| compound | symmetry | system | method | remark | result |
|---|---|---|---|---|---|
| Pd2PtAl2 | Cmc2_1, #36 | - | r²SCAN | - | interband part of Im ε(ω) at a photon energy of 3 eV 10; interband part of Im ε(ω) at a photon energy of 5 eV 6.0 |
| GaP0.0625As0.9375/Ga0.5625In0.4375As on a (001) GaAs substrate | - | - | HSE06 with spin–orbit coupling | - | conduction band offset (Ga0.5625In0.4375As relative to GaP0.0625As0.9375) -0.388 eV; valence band offset (GaP0.0625As0.9375 relative to Ga0.5625In0.4375As) -0.182 eV; calculated band gap of GaP0.0625As0.9375 1.35 eV; calculated band gap of Ga0.5625In0.4375As 0.784 eV |
| KCr3Se3 | P6_3/m, #176 | - | r2SCAN with spin–orbit coupling | - | anisotropy constant K -0.72 MJ/m³; magnetic anisotropy energy (MAE) -0.24 meV per magnetic atom |
| LuMo2Si2 | I4/mmm, #139 | - | HSEsol | - | lowest q = 0 optical phonon frequency ν_opt (minus sign if imaginary) -173.0 1/cm |
| Bi0.5La0.5AlO3/KSbO3 on a (001) NdGaO3 substrate | - | - | a dielectric-dependent hybrid with spin–orbit coupling | - | valence band offset (Bi0.5La0.5AlO3 relative to KSbO3) 0.934 eV; calculated band gap of Bi0.5La0.5AlO3 4.522 eV; calculated band gap of KSbO3 1.944 eV |
| CuSn(NH3)2(OH)6 | P-1, #2 | - | HSE06 | - | calculated Eg 4.34 eV |
| Mg3Cd3Se4Te2 | P3m1 | - | AM05 | - | volume per atom 29.6 Å^3/atom |
| silicon substituting for gallium at the Pd(001)/GaAs(001) interface | - | 0.78 x 10^14 cm^-2 | r²SCAN | the reference site may not be converged; an idealized interface; this method failed its lab check on Si and Ge | interface segregation energy with respect to a bulk-like site in GaAs -1.53 eV |
| magnesium monosulfide | F-43m, #216 | - | HSE06 | - | calculated minimum direct band gap 4.53 eV |
| Ni11Fe2O14 | P-1, #2 | - | r2SCAN+U | - | rigidity modulus 100 GPa; Young's modulus E 256 GPa |
| Na2Ce2CrS6 | C2/m, #12 | - | r²SCAN | - | magnetic polarization J 0.18 T; spin polarization at EF 100 % |
| MgS2 | Pa-3 | - | r²SCAN | - | frequency of the highest phonon mode 499 1/cm; phonon band center 251 1/cm; first-moment Debye temperature 481 K; maximum phonon gap 135 1/cm; zero-point vibrational energy (ZPVE) 46.6 meV atom⁻¹; gravimetric heat capacity at constant volume (298 K) 0.740 J/(g K) |